DFT results

compound & space group & system & functional & remark & result & experiment \\
\hline
Ag1 F6 Pu1 & No. 163 & - & r2SCAN & - & Ag local moment -0.10 Bohr magnetons; Pu local moment 2.78 Bohr magnetons & - \\
Y3Cu4Zn4 & Immm & - & r2SCAN & - & volume per atom 17.7 Å³/atom & - \\
tetragonal NbK$_2$OF$_5$ & I4, no. 79 & - & r²SCAN shifted to the HSE06 gap & - & refractive index n (λ → ∞) 1.51; electronic dielectric constant 2.27; index of refraction n for 589 nm light 1.52; double refraction at long wavelengths 0.107; birefringence at a wavelength of 589 nm 0.115; Abbe no. 57 & - \\
tetragonal intermetallic SrTaNbIr$_2$ & I$\bar{4}$m2, no. 119 & - & r2SCAN & - & spectral position of the reflectivity minimum 550 nm; minimum reflectance of the dip 41 % & - \\
orthorhombic ScFe$_4$Si$_2$ (scandium iron silicide) & Pnnm, no. 58 & (010) facet, outermost layer half a layer of Sc, subsurface Fe & r2SCAN & - & m$_{loc}$ of the uppermost Fe sites 2.82 Bohr magnetons & - \\
zircon VDyO$_4$ & - & - & revTPSS & - & aggregate shear modulus 50.0 GPa; Young's modulus (isotropic average) 134 GPa; orientation-averaged Poisson's ratio 0.335; single-crystal elastic constant C11 243 GPa; single-crystal elastic constant C12 47.7 GPa; single-crystal elastic constant C13 84.5 GPa & C11 242 GPa (tetragonal I4_1/amd, 298 K, Brillouin scattering), C12 50 GPa (tetragonal I4_1/amd, 298 K, Brillouin scattering) \\
orthorhombic intermetallic Co$_2$Ni$_5$Pd & Immm, no. 71 & - & r2SCAN & - & volume per atom 11.3 Å³/atom & - \\
cubic Ga$_4$Bi$_3$As (gallium bismuth arsenide) & P$\bar{4}$3m, no. 215 & - & r²SCAN+rVV10 & - & bismuth 6p band centre (filled states only, Fermi level at zero) -2.91 eV; As 4s electron count per atom (filled states) 1.5; arsenic 4s band centre (filled states only, Fermi level at zero) -11.55 eV; As 4p electron count per atom (filled states) 3.5; arsenic 4p band centre (filled states only, Fermi level at zero) -3.67 eV & - \\
Ag2 Eu1 K1 Te4 & No. 99 & - & r²SCAN+rVV10 & - & Eu-projected spin moment magnitude from a calculation with spin-orbit coupling 6.76 Bohr magnetons; total m$_s$ (with SOC) 6.69 μB per formula unit & - \\
tetragonal intermetallic Ti$_2$NbMn$_3$ & P4/mmm, no. 123 & neutral manganese monovacancy ($\mathrm{V_{Mn}}$) (next to 4 Nb and 4 Ti), 24-atom cell & vdW-DF & - & N(E) within ~0.4 eV of E$_F$ 0.957 states/eV per atom; spin polarisation of the electronic states near the Fermi level -31.58 %; total spin magnetic moment of the cell 5.549 Bohr magnetons; maximum spin magnetic moment on a single atom 1.952 Bohr magnetons & - \\
GaSe/BiOI van der Waals heterostructure & - & - & r²SCAN+rVV10 & - & E$_{bind}$ 11.54 meV/Å²; interlayer separation 3.627 Å; interface dipole Δ 0.041 eV & - \\
hexagonal LiPd(0001) on top of rhombohedral B(10$\bar{1}$1), fit 2 & - & - & r²SCAN+rVV10 & - & d$_{min}$ (film–substrate) 2.06 Å & - \\
rhombohedral Sc$_2$InSe (scandium indium selenide) & R3m, no. 160 & on the lattice of Sc2InS & optB88-vdW & - & N(E) within ~0.2 eV of E$_F$ 0.672 states/eV per atom; ⟨v$_F$⟩ 3.259 10⁵ m/s & - \\
LiLa2HO3 & Immm & - & r2SCAN & - & VB1–VB2 splitting 1.12 eV & - \\
cubic ordered Mg$_{0.125}$Zn$_{0.875}$Se & F$\bar{4}$3m, no. 216 & nitrogen substituting for selenium ($\mathrm{N_{Se}}$), site 16e at 0.13 0.13 0.13 & r²SCAN with HSE06 band edges & further charges may be stable & trap level E$_t$ − E$_v$ (0/−1) 0.17 eV; trap depth E$_c$ − E$_t$ (0/−1) 2.33 eV & - \\
rhombohedral In$_4$HgP$_4$S & R3m, no. 160 & indium monovacancy ($\mathrm{V_{In}}$), site 3a at 0 0 0.6, in the growth that favours it most & r²SCAN+rVV10 with HSE06 band edges & - & formation energy in the +1 charge state with the Fermi level at the valence band maximum 2.16 eV; formation energy in the -2 charge state with the Fermi level at the valence band maximum 4.55 eV; formation energy in the -3 charge state with the Fermi level at the valence band maximum 5.49 eV & - \\